Computed values

NaLiCoS2 (Cm) | HSE06 | conventional cell volume (10 atoms): 181.9 Å³ | volume per atom: 18.19 Å³
NbRu3Al2 (Cmmm) | PBEsol | unit-cell volume (12 atoms): 167.7 Å³ | volume per atom: 13.97 Å³
Ag2CrBr6 (R-3) | optB88-vdW | cell volume (hexagonal axes, Z = 3): 719.4 Å³
ScBN2 (P4/mmm) | PBE | volume of the conventional unit cell (Z = 1): 37.62 Å³ | volume per atom: 9.405 Å³
K2Tl3I7 (P2/m) | r2SCAN+rVV10 | unit cell volume (12 atoms): 530.6 Å³
NaHV2O6 (R3) | vdW-DF-C09 | volume of the unit cell (hexagonal axes): 319.5 Å³ | number of formula units Z: 3 | volume per atom: 10.65 Å³
Sr4SeTe3 (Cmmm) | LAK | volume of the conventional unit cell: 594.4 Å³ | number of atoms in the cell: 16
C20H12Cl2N4O4 (Cc) | HSE06+D3(BJ) (remark: doubtful: the cell isn't fully relaxed) | volume of the conventional unit cell: 1816 Å³ | number of formula units Z: 4
Li2Cr5O7 (P-1) | r2SCAN+U | unit cell volume: 134.8 Å³ | number of formula units Z: 1
Na3Ag3As2 (R-3m) | PBE | conventional cell volume (hexagonal axes): 573.8 Å³ | number of atoms in the cell: 24 | volume per atom: 23.91 Å³
Lu3Ni2Au (P4/mmm) | BEEF-vdW | volume of the conventional unit cell (Z = 1): 118.5 Å³ | volume per atom: 19.75 Å³
TiNb4C4 (I4/m) | PBEsol | cell volume: 215.7 Å³ | number of atoms in the cell: 18
SnPb3O4 (I4mm) | r2SCAN+rVV10 | cell volume (16 atoms): 306.8 Å³ | volume per atom: 19.18 Å³
Zr3Ti2Cu3H (P63/mcm) | r2SCAN | volume of the unit cell (Z = 2): 274.9 Å³
CsPbClI2 (Pmmm) | revTPSS | volume of the unit cell (5 atoms): 222.1 Å³ | volume per atom: 44.43 Å³
Zn4SnSiO8 (F-43m) | PBEsol | unit cell volume: 595.0 Å³ | number of formula units Z: 4
Mg3HfAu4 (P4/mmm) | BLYP | unit cell volume (8 atoms): 153.5 Å³
Na2BaRuO5 (I4/mcm) | r2SCAN | volume of the conventional unit cell (Z = 4): 562.3 Å³ | volume per atom: 15.62 Å³
TiSnSe (P3m1) | PBE | volume of the conventional unit cell: 66.87 Å³ | number of atoms in the cell: 3
LiTa2AsTe2 (P63/mmc) | r2SCAN | cell volume (12 atoms): 249.5 Å³ | volume per atom: 20.79 Å³
Y2H2O2SeS (Pm) | r2SCAN | volume of the conventional unit cell: 144.6 Å³ | number of formula units Z: 1
Ag2SiSeTe2 (Cmc21) | PBEsol | cell volume V (24 atoms): 657.5 Å³
Ge7Sn (Cm) | GFN1-xTB (tight binding) | conventional cell volume: 402.9 Å³ | number of formula units Z: 2 | volume per atom: 25.18 Å³
ZnPt2O5 (Pmn21) | PBEsol | unit cell volume: 173.0 Å³ | number of atoms in the cell: 16
BaPbTi2O6 (P4mm) | PBE | cell volume: 142.7 Å³ | number of atoms in the cell: 10 | volume per atom: 14.27 Å³
Li3Tb3ZrS8 (R-3m) | r2SCAN | unit cell volume (hexagonal axes, 45 atoms): 969.3 Å³ | volume per atom: 21.54 Å³
Pb4Ge3Sn (P3m1) | HSE06 | volume of the conventional unit cell: 267.3 Å³ | number of atoms in the cell: 8 | volume per atom: 33.41 Å³
Pd2CdAuZn (Cmcm) | PET-OMat-S (machine-learned potential) | conventional cell volume (20 atoms): 330.2 Å³
CoSn (Pm-3m) | r2SCAN | cell volume: 30.84 Å³ | number of atoms in the cell: 2 | volume per atom: 15.42 Å³
NaBa3SiSb (Pmn21) | r2SCAN+rVV10 | cell volume: 439.0 Å³ | number of formula units Z: 2 | volume per atom: 36.58 Å³
Cu3SbS3 (P212121) | r2SCAN+rVV10 | conventional cell volume: 521.6 Å³ | number of atoms in the cell: 28
Cu2GeSe3 (Cmc21) | r2SCAN | unit cell volume (24 atoms): 517.5 Å³ | volume per atom: 21.56 Å³